First-principles data

Formula & Space group & Functional & 589 nm refractive index with excitonic contributions included & observed \\
\hline
A-type Y₂O₃ & P3̄m1, No. 164 & HSE06+BSE & 2.186 & Y2O3 (Ia-3): refractive index = 1.92 (mean index) \\